First-principles data

We ran r²SCAN on CePt4In in F-43m, no. 216 and found that its mean Bader atomic volume of cerium is 18.0 Å^3, its mean Bader atomic volume of platinum is 18.7 Å^3 and its mean Bader atomic volume of indium is 17.8 Å^3.

When Ca3PtCu3 in C2/m is calculated with r²SCAN, the mean Bader atomic volume of calcium is 15.1 Å^3, the mean Bader atomic volume of platinum is 29.2 Å^3 and the mean Bader atomic volume of copper is 25.6 Å^3.

When FeTaSe4 in Pmn2_1, no. 31 is calculated with r2SCAN+rVV10, the mean Bader atomic volume of iron is 10.3 Å^3, the mean Bader atomic volume of tantalum is 12.9 Å^3 and the mean Bader atomic volume of selenium is 25.6 Å^3.

We ran r²SCAN on LaTcSi in P4/nmm, no. 129 and found that its mean Bader atomic volume of lanthanum is 25.6 Å^3, its mean Bader atomic volume of technetium is 18.9 Å^3 and its mean Bader atomic volume of silicon is 21.4 Å^3.

When FrAgPaSe3 in Cmcm, no. 63 is calculated with r2SCAN+rVV10, the mean Bader atomic volume of francium is 41.4 Å^3, the mean Bader atomic volume of silver is 20.9 Å^3, the mean Bader atomic volume of protactinium is 21.3 Å^3 and the mean Bader atomic volume of selenium is 34.6 Å^3.

When CaCoB in P4/nmm, no. 129 is calculated with r2SCAN+rVV10, the mean Bader atomic volume of calcium is 17.6 Å^3, the mean Bader atomic volume of cobalt is 11.9 Å^3 and the mean Bader atomic volume of boron is 21.2 Å^3.

When Zr4IrAg in P4/mmm is calculated with r²SCAN, the mean Bader atomic volume of zirconium is 18.3 Å^3, the mean Bader atomic volume of iridium is 25.0 Å^3 and the mean Bader atomic volume of silver is 24.3 Å^3.

When Na6O(SO4)2 in Fm-3m is calculated with r²SCAN, the mean Bader atomic volume of sodium is 8.9 Å^3, the mean Bader atomic volume of sulfur is 3.5 Å^3 and the mean Bader atomic volume of oxygen is 17.7 Å^3.

We ran r²SCAN on ScGaO3 in R-3 and found that its mean Bader atomic volume of scandium is 8.4 Å^3, its mean Bader atomic volume of gallium is 7.2 Å^3 and its mean Bader atomic volume of oxygen is 12.5 Å^3.

We ran r2SCAN+rVV10 on Ag2TeS in P1 and found that its mean Bader atomic volume of silver is 20.7 Å^3, its mean Bader atomic volume of tellurium is 30.1 Å^3 and its mean Bader atomic volume of sulfur is 23.0 Å^3.

We ran r2SCAN+U on PbIn2NpBr8 in P2/m, no. 10 and found that its mean Bader atomic volume of lead is 26.6 Å^3, its mean Bader atomic volume of indium is 32.3 Å^3, its mean Bader atomic volume of neptunium is 19.9 Å^3 and its mean Bader atomic volume of bromine is 42.2 Å^3.

When CuFeF6 in Fm-3m, no. 225 is calculated with r2SCAN+U, the mean Bader atomic volume of copper is 7.0 Å^3, the mean Bader atomic volume of iron is 6.9 Å^3 and the mean Bader atomic volume of fluorine is 14.5 Å^3.

We ran r²SCAN on NaC2O3N2H3 in P2_1/m, no. 11 and found that its mean Bader atomic volume of sodium is 8.6 Å^3, its mean Bader atomic volume of carbon is 9.7 Å^3, its mean Bader atomic volume of oxygen is 15.5 Å^3, its mean Bader atomic volume of nitrogen is 11.1 Å^3 and its mean Bader atomic volume of hydrogen is 4.3 Å^3.

When Rb6CrP4 in P6_3mc, no. 186 is calculated with r2SCAN+rVV10, the mean Bader atomic volume of rubidium is 30.0 Å^3, the mean Bader atomic volume of chromium is 11.8 Å^3 and the mean Bader atomic volume of phosphorus is 40.9 Å^3.

When Au8GaSb2 in C2/m, no. 12 is calculated with r²SCAN, the mean Bader atomic volume of gold is 21.0 Å^3, the mean Bader atomic volume of gallium is 15.0 Å^3 and the mean Bader atomic volume of antimony is 22.5 Å^3.

We ran r2SCAN+rVV10 on Hg2PdF4 in Immm, no. 71 and found that its mean Bader atomic volume of mercury is 23.5 Å^3, its mean Bader atomic volume of palladium is 21.0 Å^3 and its mean Bader atomic volume of fluorine is 13.1 Å^3.

When SrIr3Sn2 in P6/mmm, no. 191 is calculated with r²SCAN, the mean Bader atomic volume of strontium is 18.4 Å^3, the mean Bader atomic volume of iridium is 23.3 Å^3 and the mean Bader atomic volume of tin is 16.9 Å^3.

When HfMn3B2 in P6/mmm, no. 191 is calculated with r²SCAN, the mean Bader atomic volume of hafnium is 13.6 Å^3, the mean Bader atomic volume of manganese is 11.1 Å^3 and the mean Bader atomic volume of boron is 10.1 Å^3.

When Sn3Se4 in R-3m, no. 166 is calculated with r2SCAN+rVV10, the mean Bader atomic volume of tin is 21.2 Å^3 and the mean Bader atomic volume of selenium is 30.4 Å^3.

We ran r2SCAN+U on LiCuScF6 in P4_2nm, no. 102 and found that its mean Bader atomic volume of lithium is 3.0 Å^3, its mean Bader atomic volume of copper is 8.8 Å^3, its mean Bader atomic volume of scandium is 8.2 Å^3 and its mean Bader atomic volume of fluorine is 13.8 Å^3.

We ran r²SCAN on Gd4RhCd in F-43m, no. 216 and found that its mean Bader atomic volume of gadolinium is 24.4 Å^3, its mean Bader atomic volume of rhodium is 31.3 Å^3 and its mean Bader atomic volume of cadmium is 32.3 Å^3.

We ran r2SCAN+rVV10 on RbTlTe5 in Cm, no. 8 and found that its mean Bader atomic volume of rubidium is 27.8 Å^3, its mean Bader atomic volume of thallium is 33.8 Å^3 and its mean Bader atomic volume of tellurium is 39.2 Å^3.

When cesium tetrabromothallate in P2_12_12_1, no. 19 is calculated with r2SCAN+rVV10, the mean Bader atomic volume of cesium is 39.3 Å^3, the mean Bader atomic volume of thallium is 23.3 Å^3 and the mean Bader atomic volume of bromine is 39.1 Å^3.

We ran r²SCAN on Nb3WS6 in P6_322, no. 182 and found that its mean Bader atomic volume of niobium is 13.3 Å^3, its mean Bader atomic volume of tungsten is 14.1 Å^3 and its mean Bader atomic volume of sulfur is 20.6 Å^3.